1. Co<sub>3</sub>F<sub>8</sub> (C2/m, #12): r²SCAN+U unit cell volume (22 atoms) 262.9 Å³
2. CaRu2Ge2 (I4/mmm): DFT-r2SCAN volume of the unit cell (Z = 2) 180.5 Å³
3. WRu<sub>5</sub>Ga<sub>4</sub> (P4/mmm, #123): DFT-r2SCAN conventional cell volume 137.7 Å³, number of formula units Z 1
4. MgCd2Zn2O5 (R3m): optPBE-vdW cell volume V (hexagonal axes) 424.1 Å³, number of atoms in the cell 30
5. MoTeSe (R3m, #160): r²SCAN+rVV10 unit cell volume (hexagonal axes, 54 atoms) 1248 Å³
6. Li<sub>3</sub>Ni<sub>4</sub>FeO<sub>8</sub> (I4/mmm, #139): r²SCAN+U unit cell volume 276.5 Å³, number of formula units Z 2
7. Li3UO4 (I4/mmm): DFT-r2SCAN cell volume V 167.0 Å³, number of formula units Z 2
8. HfTaC (P3m1, #156): DFT-PBEsol volume of the unit cell (3 atoms) 43.81 Å³
9. Ta3Sb (Pm-3n): r²SCAN+rVV10 cell volume V (8 atoms) 145.0 Å³
10. alpha-cristobalite silicon dioxide (P4<sub>1</sub>2<sub>1</sub>2, #92): PET-OMAD-S (machine-learned potential) conventional cell volume (Z = 4) 178.2 Å³
11. α-lithium iridate: vdW-DF2 unit cell volume 234.0 Å³, number of atoms in the cell 24
12. Be<sub>5</sub>NiO<sub>4</sub> (P-4m2, #115): DFT-r2SCAN unit cell volume (Z = 1) 74.60 Å³
13. Zr<sub>2</sub>Co<sub>2</sub>Al (Immm, #71): DFT-PBEsol cell volume (10 atoms) 155.2 Å³, volume per atom 15.52 Å³
14. sodium gadolinium sulfide (R-3m, #166): PET-OMat-S (machine-learned potential) unit cell volume (hexagonal axes, 12 atoms) 282.4 Å³
15. Ge3C (P-4m2): PET-OMat-S (machine-learned potential) unit cell volume 138.8 Å³, number of formula units Z 2, volume per atom 17.35 Å³
16. GeSi<sub>5</sub>C<sub>2</sub> (R3m, #160): DFT-PBEsol volume of the conventional unit cell (hexagonal axes) 351.0 Å³, number of formula units Z 3, volume per atom 14.62 Å³
17. Ba3Sr (P-6m2): SevenNet-0 (machine-learned potential) volume of the unit cell 248.9 Å³, number of formula units Z 1
18. CdPbH₄ (P4/mmm): AM05 unit-cell volume 73.35 Å³, number of formula units Z 1, volume per atom 12.23 Å³
19. CsNb<sub>3</sub>SBr<sub>7</sub> (P2<sub>1</sub>/c, #14): r²SCAN+rVV10 conventional cell volume (Z = 4) 1304 Å³
20. GaAlTe<sub>5</sub> (I-4, #82): DFT-r2SCAN unit-cell volume 462.4 Å³, number of atoms in the cell 14
21. NbIr<sub>2</sub> (Fd-3m, #227): r²SCAN-L conventional cell volume (24 atoms) 389.0 Å³, volume per atom 16.21 Å³
22. TlBaHfTaO<sub>6</sub> (F-43m, #216): HSEsol cell volume 543.6 Å³, number of atoms in the cell 40
23. YCo<sub>3</sub>B<sub>2</sub> (P6/mmm, #191): DFT-r2SCAN unit-cell volume (6 atoms) 64.00 Å³
24. ordered In<sub>0.5</sub>Al<sub>0.5</sub>Sb (R3m, #160): DFT-PBE conventional cell volume (hexagonal axes, 12 atoms) 398.6 Å³
25. Pb2HfSnO6 (P4mm): DFT-PBEsol cell volume (10 atoms) 138.8 Å³, volume per atom 13.88 Å³
26. trigonal GST-225: r²SCAN+rVV10 cell volume 272.9 Å³, number of atoms in the cell 9, volume per atom 30.32 Å³
27. Tl3In2Cl2Br3 (Cm): PET-MAD-S 1.6 (machine-learned potential) unit cell volume 701.4 Å³, number of atoms in the cell 20
28. AgInSn (F-43m): DFT-r2SCAN cell volume (12 atoms) 312.6 Å³
29. IrLi₂I₃Br₃ (P1): vdW-DF2 conventional cell volume (9 atoms) 279.8 Å³
30. ordered Cd<sub>0.5</sub>Hg<sub>0.5</sub>Se<sub>0.5</sub>Te<sub>0.5</sub> (Pm, #6): DFT-r2SCAN cell volume V 257.7 Å³, number of atoms in the cell 8, volume per atom 32.21 Å³
31. Mg<sub>4</sub>Ti<sub>2</sub>O<sub>3</sub>N<sub>3</sub> (P-3m1, #164): DFT-r2SCAN volume of the unit cell (12 atoms) 113.9 Å³
32. ZrSnCl<sub>8</sub> (P2, #3): DFT (LDA) conventional cell volume (Z = 1) 244.5 Å³